Task: estimate the phonons alone in r2SCAN, at 300 K result for Ti<sub>3</sub>GeO (Cmcm) (spin-orbit: if heavy).
Answer: r2SCAN electron-phonon resistivity at 300 K, SOC-corrected where applicable 47.56 μΩ-cm and r2SCAN electron mean free path at 300 K, including any spin-orbit correction 4.7 nm

Q: What does phonons alone in r2SCAN, at 300 K give for Nb<sub>2</sub>ScC<sub>3</sub> (P-3m1) (spin-orbit: if heavy)?
A: The r2SCAN electron-phonon resistivity at 300 K, SOC-corrected where applicable is 35.95 μΩ-cm and the r2SCAN electron mean free path at 300 K, including any spin-orbit correction is 4.0 nm.

Q: What does the Boltzmann equation for a metal (on r2SCAN's electron-phonon coupling, with PBEsol's spin-orbit correction) give for HfScN<sub>2</sub> (P4/nmm) (spin-orbit: if heavy)?
A: The r2SCAN electron-phonon resistivity at 300 K, SOC-corrected where applicable is 13.39 μΩ-cm, the ρ<sub>ph</sub>(300 K) along the most conductive axis is 12.83 μΩ-cm, the ratio of the resistivity along the least conductive direction to that along the most conductive is 1.14, the r2SCAN electron mean free path at 300 K, including any spin-orbit correction is 8.9 nm, the τ<sub>Drude</sub> (300 K, r2SCAN, SOC-corrected where applicable) is 8.7 fs and the r2SCAN square-wire resistivity ρ (w = 8 nm, T = 300 K, any SOC correction included) is 24.5 μΩ-cm.